DFT results

ScInAl$_2$N$_4$ (scandium indium aluminum nitride) [C2/m] (at 6 GPa) was studied in PBEsol, where its V/N equals 9.8 Å³ per atom. Within r2SCAN with HSE06 band edges, an In substitutional on Cd (InCd) in CdCu$_2$SiSe$_3$S [Cm] is found to have a number of unpaired electrons (q = +1) of 0.00, a number of unpaired electrons (q = 0) of 1 and a number of unpaired electrons (q = -1) of 0.00. MnCaGe$_2$O$_7$ [C2] was studied in r2SCAN+U, where its electron density-of-states effective mass equals 2.5 m₀, its effective DOS N$_c$ (T = 300 K) equals 1e+20 cm⁻³, its energy separation to the next conduction band of the same spin equals 0.55 eV, its absolute energy difference between the majority- and minority-spin conduction band edges equals 1.52 eV, its hole effective mass equals 5.2 m₀ and its density-of-states mass m$_d$* for holes equals 4.9 m₀. Within WC, W2GaC [P63/mmc] is found to have a computed band gap of 0.00 eV. YAgPuS$_4$ (yttrium silver plutonium sulfide) [Imma] was studied in r2SCAN+rVV10 shifted to the HSE06 gap, where its computed absorption edge offset above E$_g$ equals 0.19 eV, its photon energy hν at the 10 per micron onset of direct absorption equals 2.16 eV, its direct contribution to the absorption coefficient at 589 nm equals 6.9 per μm and its photovoltaic efficiency limit of a 0.5 μm film from direct optical transitions equals 24.6 %. Within r2SCAN, La2Rh3InGe4 [P-4m2] is found to have a n(Ge 4p) per atom summed over filled states of 2.7 and a DOS-weighted average of E − E$_F$ over occupied Ge 4p states of -3.18 eV. Within r2SCAN, AuTi$_3$CN [P$\bar{3}$m1] is found to have a n(Ti 3d) per atom summed over filled states of 2.7, a DOS-weighted average of E − E$_F$ over occupied Ti 3d states of -2.92 eV, a n(Au 5d) per atom summed over filled states of 9.6, a DOS-weighted average of E − E$_F$ over occupied Au 5d states of -4.85 eV, a n(C 2p) per atom summed over filled states of 3.4 and a DOS-weighted average of E − E$_F$ over occupied C 2p states of -3.42 eV. the La-Ru-Sn compound La$_3$RuSn [Pm$\bar{3}$m] was studied in AM05, where its average DOS within approximately ±0.2 eV of the Fermi level equals 0.594 states/eV per atom. Within r2SCAN+rVV10, C15H15N3O3S [P-1] is found to have an effective mass of holes at 11° to the b-axis of 4.7 m₀ and an effective mass of holes at 13° to the ab-plane normal of 20 m₀. Within r2SCAN, monoclinic MnLi$_2$O$_3$ is found to have a B$_0$ of 127 GPa. Within r2SCAN, TaSrNO$_2$ [Ima2] is found to have a m$_e$* of 0.48 m₀. ZnCrO$_5$P [C2/c] was studied in r2SCAN+U, where its Néel point equals 31 K, its T$_{MF}$ equals 78 K, its θ$_{CW}$ equals -77 K, its total magnon bandwidth W$_{mag}$ equals 14 meV, its max. magnon speed equals 7.1 km s⁻¹ and its minimum spin-wave velocity equals 2.1 km s⁻¹.